HfWN2 (C2/m) | DFT-PBEsol | cell volume 258.1 Å³ | number of atoms in the cell 24
Hf4Se (Pm-3m) | DFT-PBEsol | cell volume (Z = 1) 115.5 Å³ | volume per atom 23.09 Å³